* Ni7(TeO3)6Cl2 (R-3): a test of r2SCAN+U's magnetic order (no splitting calculated) mean altermagnetic spin-splitting energy calculated with the HSE06 hybrid functional 0.000 eV
* trigonal Ba3Ga3Ge2SbO14 (P321): TPSS (remark: doubtful: it includes the strain energy of another functional's geometry) E_f -2.18 eV atom⁻¹